Computed values

## Fm-3m Al(100) on I4/mmm K2HgO2(110)
r2SCAN+rVV10 results
remark: this method failed a lab check: work of separation
separation work: 1.53 J m-2

## Cmcm ZrSi(010) on Fddd TiSi2(111)
r2SCAN+rVV10 results
separation work: 2.27 J m-2
smallest cross-interface atomic separation: 2.29 Å
contact potential difference: -0.0405 eV